Calculated properties

When VMnGa5 (Cmmm) is calculated with DFT-r2SCAN, the ΔEf is -0.21 eV atom⁻¹.